Computed values

CoSnS [P21/c] (at 300 K) was studied in DFT-r2SCAN, where its lattice thermal conductivity κL equals 12 W/mK, its κL (isotopically pure) equals 12 W/mK, its lattice thermal conductivity at a grain size of 100 nm equals 5.2 W/mK, its lattice thermal diffusivity equals 5.4 mm²/s, its CV equals 2.25 MJ/(m³ K) and its heat-capacity-weighted phonon–phonon linewidth in per cent of frequency equals 0.78.
SiTe (silicon monotelluride) [Cmc21, orthorhombic] (-1% biaxial strain in the (010) plane) was studied in rVV10, where its atomic volume equals 29.1 Å³ per atom.
Within DFT-r2SCAN, La2Pd3PtSn2 [P3m1] (remark: metallic, and in good metals electrons carry most of the heat) is found to have a B/G of 2.69, a longitudinal wave speed cL of 3.78 km/s, a transverse elastic wave velocity vt of 1.88 km/s, a Debye sound velocity vD of 2.11 km/s, a characteristic Debye temperature Θ of 224 K and a minimum lattice thermal conductivity κ_min of 0.53 W/mK.
Within r2SCAN+rVV10 with HSE06 band edges, cubic V3Sb(110) on top of monoclinic As2Se3(010) (remark: this method failed a lab check: a barrier's change between two metals on one substrate) is found to have an n-type Schottky barrier height of 1.40 eV and a p-type Schottky barrier height of 0.565 eV.
Within r2SCAN+rVV10, 3R-tantalum disulfide [R3m, rhombohedral] is found to have an energy above the hull (EAH) of 0.0 meV/atom, a ρ_calc of 6.91 g/cc, a formation enthalpy with spin-orbit coupling of -1.208 eV/atom and a cohesive energy with SOC of 5.88 eV/atom. In the lab, TaS2 (hexagonal) shows a formation enthalpy of -354 kJ/mol (298 K). In the lab, TaS2 (phase not stated) shows a density of 6.9 g/cm³ and a cohesive energy of 5.87 eV per atom.
Zr2MgSc5 [P-1, triclinic] was studied in DFT-r2SCAN, where its intraband plasma frequency equals 1.64 eV, its root-mean-square Fermi velocity equals 1.48 ×10⁵ m/s, its bulk resistivity × electron mean free path equals 28.9 ×10⁻¹⁶ Ω m², its smallest principal plasma frequency equals 1.06 eV, its maximum plasma frequency equals 2.36 eV and its resistivity × MFP along the best axis equals 14.4 ×10⁻¹⁶ Ω m².
Within DFT-r2SCAN, the (100) surface of PrOs4B4 [P42/n] (ending in B over B and Os) is found to have a specific surface energy of 2.46 J/m².
Mg5Si3 [P4/ncc, tetragonal] was studied in DFT-HSE06, where its calculated electronic band gap equals 0.00 eV.
C14H9Cl2N3O3S [P-1, triclinic] was studied in DFT-HSE06, where its calculated electronic band gap equals 2.49 eV.
Within BLYP, MoZrC2 [R3m, rhombohedral] is found to have an enthalpy of formation of -0.50 eV/atom.
Within Boltzmann equation in the hybrid HSE06, K7Ba5Cu7O12 [Cm] (temperature: 300) is found to have a mean phonon thermal conductivity at 300 K from Boltzmann transport with the HSE06 hybrid functional of 1.47 W/mK, a HSE06 Boltzmann-transport lattice thermal conductivity κl along the poorest-conducting direction at 300 K of 1.36 W/mK, a HSE06 Boltzmann-transport lattice thermal conductivity anisotropy (highest/lowest direction) at 300 K of 1.12, a mean relative phonon linewidth at 300 K (HSE06) of 4.0 % and a proportion of κ_lat carried by interband phonon tunnelling at 300 K in HSE06 of 22 %.
Within a learned potential, harmonic, on a structure that the potential relaxed and DFT didn't, Y5HfN5 [C2/m] (element: N) is found to have a frequency of the softest zone-centre optic mode with a machine-learning interatomic potential (negative when imaginary) of 94 cm^-1, a highest zone-centre mode wavenumber from an ML force field neglecting LO/TO splitting of 507 cm^-1, a lowest vibrational wavenumber among modes that double the unit cell (machine-learned force field, negative when imaginary) of 72 cm^-1, a MLIP minimum phonon frequency ω_min (negative if imaginary, otherwise 0) of 0 cm^-1, a highest phonon frequency from a machine-learned interatomic potential of 528 cm^-1 and a mean phonon frequency ⟨ω⟩ (MLIP) of 291 cm^-1.
The 99Ru Mössbauer effect in RuTi6Sb2 [P-62m, hexagonal] was studied in DFT-r2SCAN, where its δ(Ru) relative to metallic Ru equals 0.39 mm/s, its quadrupolar coupling constant at the Ru nucleus equals 1.35 mm/s, its electric field gradient (EFG) Vzz at ruthenium nuclei equals 17.4 ×10²¹ V/m² and its ruthenium electric field gradient (EFG) asymmetry parameter equals 0.01.
Within r2SCAN+rVV10 with HSE06 band edges, the tetragonal RbAgO(110)/hexagonal BN(0001) interface is found to have a valence band offset of RbAgO with respect to BN of 2.45 eV and a conduction band offset of RbAgO with respect to BN of -0.187 eV.
Within r2SCAN+rVV10, Ta2FeS5 [Cmcm, orthorhombic] is found to have a 3d orbital population per Fe atom (occupied states) of 6.7, a barycentre of the filled part of the Fe 3d band referenced to the Fermi energy of -2.40 eV, a 5d orbital population per Ta atom (occupied states) of 3.8, a 3p orbital population per S atom (occupied states) of 4.5 and a barycentre of the filled part of the S 3p band referenced to the Fermi energy of -3.76 eV.
Within DFT-r2SCAN, YHfGa3 [Cmcm] is found to have an interband ε2 at 0.5 eV of 35, an interband ε2 at 0.75 eV of 30, an interband ε2 at 1 eV of 24, an interband ε2 at 1.25 eV of 22, an interband ε2 at 1.5 eV of 20 and an interband ε2 at 2 eV of 15.